Computed values

With r2SCAN+U, we obtain for Sr2TaVO6 in P21/c an E_above_hull of 0.0 meV per atom, a ρ of 6.70 g/cm^3 and a formation energy E_f calculated with spin–orbit coupling (SOC) of -3.247 eV per atom.

With r2SCAN+rVV10, we obtain for Rb2HgSeBr6 in I4/mmm an E_above_hull of 77 meV per atom, a cohesive energy (E_coh) of 2.38 eV per atom, a ρ of 4.41 g/cm^3 and a formation energy E_f calculated with spin–orbit coupling (SOC) of -0.975 eV per atom.

With r2SCAN + SOC, we obtain for Sc2S3 in C2/c a σ/τ (undoped, 900 K) of 0.0020 ×10¹⁸ per Ω m s.

With r2SCAN with HSE06 band edges, we obtain for an oxygen interstitial (O_i) in LaY7O12 in C2/c, monoclinic an unpaired electron number in the q = +1 state of 1, an unpaired electron number in the q = 0 state of 0.00 and an unpaired electron number in the q = -2 state of 0.00.

Calculations on Ti2Pd3Al in Cmmm, orthorhombic with r2SCAN yield a highest spin moment in any atom-centred sphere of 0.86 Bohr magnetons.

With r2SCAN, we obtain for Pd14ZnBi in P4/mmm, tetragonal an ε″ (interband, 0.5 eV) of 117, an ε″ (interband, 0.75 eV) of 73, an ε″ (interband, 1 eV) of 52, an ε″ (interband, 1.25 eV) of 37, an ε″ (interband, 1.5 eV) of 29 and an ε″ (interband, 2 eV) of 18.

With r2SCAN, we obtain for a (101) slab of K6Pb2O5 in P-1, triclinic (top layer O, then 2 K) an energy separation of unfilled surface states below the conduction-band bottom of 0.69 eV and an average surface stress (fxx + fyy)/2 (positive in tension) of 0.4 N/m.

With HSE06, we obtain for Rb4Mg3F10 in I4/mmm a theoretical bandgap of 8.9 eV.

Calculations on Tc5Si3 in I4/mcm with PBEsol yield a compression modulus of 283 GPa.

Calculations on Pmc21 AlInN2 (110) [wurtzite (10-10)] on top of P21/c GeS2 (001) with r2SCAN+rVV10 with HSE06 band edges yield a VBO (AlInN2 − GeS2) of 0.97 eV and a CBO (AlInN2 − GeS2) of 0.03 eV.

With r2SCAN+rVV10, we obtain for Pt (111) in contact with Ti-terminated 211 MAX-structured Ti2AlC (0001) an equilibrium interfacial distance d0 of 2.22 angstrom.

Calculations on BaCdSbF in P4/nmm, tetragonal with HSE06 + SOC yield an undoped Seebeck coefficient at 600 K of -231 μV/K and an undoped Seebeck coefficient at 900 K of -174 μV/K.

With r2SCAN+SOC, we obtain for Ru8PtRh3 in P-1, triclinic (middle pair) a density of states within about 0.4 eV of the Fermi energy of 0.982 states/eV per atom.

Calculations on a selenium monovacancy (V_Se) in SrCa2Se3 in P-3m1, trigonal (site 1b at 0 0 0.5) with r2SCAN+rVV10 with HSE06 band edges (remark: further charges may be stable) yield a ZPL (e⁻ capture at q = +2) of 1.60 eV, a Franck–Condon relaxation energy on electron trapping by the +2 charge state of 0.50 eV, a mean phonon energy of the q → q − 1 electron-capture transition with q = +2 of 23 meV, a lower bound on the Huang–Rhys factor S for electron capture in charge state +2 of 21.5, a classical activation energy for non-radiative electron capture by a centre of charge +2 of 0.61 eV and a peak emission energy Eem for electron capture at charge +2 (if radiative) of 1.10 eV.

With r2SCAN, we obtain for interstitial zinc (Zn_i) in VMoC in P3m1, trigonal (remark: with one C atom pushed out of its site, with the framework broken) a binding energy (BE) of one additional Zn atom of -4.22 eV.

Calculations on Nd at the Ag position in BaAgSeF in #129 with DD-RSH-CAM (remark: further charges may be stable; 4f levels left out) yield a (2+/+) charge transition level above the VBM of 2.53 eV, a (2+/+) charge transition level below the CBM of 0.48 eV, a (+/0) charge transition level above the VBM of 2.67 eV and a (+/0) charge transition level below the CBM of 0.35 eV.